DFT results

[DFT (LDA)] InGa3P4 (P-4m2): energy of formation = -0.34 eV/atom
[DFT (r2SCAN)] NaMn2F6 (P21/c): energy of formation = -2.92 eV/atom
[r2SCAN+rVV10] Si2O3F2 (P213): energy of formation = -3.19 eV/atom
[DFT (r2SCAN)] NaInTi2O6 (Pmc21): energy of formation = -2.75 eV/atom